Calculations on Ca₃Ni₂Ge₄ (No. 12) with r²SCAN yield a λ at the reflectance dip of 440 nm and a reflectivity at the dip of 38 %.

With r²SCAN, we obtain for LaAuZnGa₂ (No. 119) a λ at the reflectance dip of 670 nm and a reflectivity at the dip of 49 %.

With r²SCAN, we obtain for Hf₃Pd₄In₂ (No. 164) a λ at the reflectance dip of 410 nm and a reflectivity at the dip of 40 %.

With r²SCAN, we obtain for TiNi₄Ga (No. 12) a λ at the reflectance dip of 650 nm and a reflectivity at the dip of 51 %.

With r²SCAN, we obtain for Y₂Pd₂Al (No. 71) a λ at the reflectance dip of 400 nm and a reflectivity at the dip of 30 %.

With r²SCAN, we obtain for V₂PtN (No. 194) a λ at the reflectance dip of 690 nm and a reflectivity at the dip of 60 %.

Calculations on Y₃IrAl₃Sn₂ (No. 189) with r²SCAN yield a λ at the reflectance dip of 520 nm and a reflectivity at the dip of 45 %.

With r2SCAN+rVV10, we obtain for Rb₂Sc₂Bi₂S (No. 139) a λ at the reflectance dip of 630 nm and a reflectivity at the dip of 31 %.

With r2SCAN+rVV10, we obtain for LaAuSe (No. 129) a λ at the reflectance dip of 570 nm and a reflectivity at the dip of 27 %.

Calculations on YVSi (P4/nmm) with r²SCAN yield a λ at the reflectance dip of 400 nm and a reflectivity at the dip of 38 %.

With r²SCAN, we obtain for AlB2-type TbB₂ a λ at the reflectance dip of 440 nm and a reflectivity at the dip of 26 %.

Calculations on Y₃Cu₄Ga₂ (No. 12) with r²SCAN yield a λ at the reflectance dip of 440 nm and a reflectivity at the dip of 34 %.

Calculations on Ca₂Pd₃Sb₄ (No. 139) with r²SCAN yield a λ at the reflectance dip of 430 nm and a reflectivity at the dip of 33 %.

Calculations on ScTa₂C₃ (No. 71) with r²SCAN yield a λ at the reflectance dip of 660 nm and a reflectivity at the dip of 30 %.

With r²SCAN, we obtain for Ca6AgIn (I4/mmm) a λ at the reflectance dip of 420 nm and a reflectivity at the dip of 36 %.

Calculations on Zr₃RhPt₂Zn₃ (No. 189) with r²SCAN yield a λ at the reflectance dip of 740 nm and a reflectivity at the dip of 43 %.

Calculations on Mg₄NiAg (No. 123) with r²SCAN yield a λ at the reflectance dip of 720 nm and a reflectivity at the dip of 59 %.

With r²SCAN, we obtain for Zr₂TaC₃ (No. 62) a λ at the reflectance dip of 720 nm and a reflectivity at the dip of 26 %.

Calculations on Y₄MgRh₅ (No. 123) with r²SCAN yield a λ at the reflectance dip of 460 nm and a reflectivity at the dip of 33 %.

Calculations on TaPt₃ (No. 59) with r²SCAN yield a λ at the reflectance dip of 630 nm and a reflectivity at the dip of 51 %.

With r²SCAN, we obtain for MgTiCo₂ (No. 123) a λ at the reflectance dip of 400 nm and a reflectivity at the dip of 48 %.

With r²SCAN, we obtain for V₃Au (No. 65) a λ at the reflectance dip of 480 nm and a reflectivity at the dip of 55 %.

Calculations on MgAg₆Ge (No. 123) with r²SCAN yield a λ at the reflectance dip of 420 nm and a reflectivity at the dip of 54 %.

Calculations on Ti2TaSn (Cmcm) with r²SCAN yield a λ at the reflectance dip of 420 nm and a reflectivity at the dip of 45 %.